When Y$_5$Pt$_2$Bi (I4/mcm) is calculated with DFT-r2SCAN, the formation energy is -1.02 eV/atom.